At the r2SCAN level, Ba4In2Te2S5 (P4/mbm, No. 127) shows a volume of the unit cell of 792.2 Å³ and a number of atoms in the cell of 26.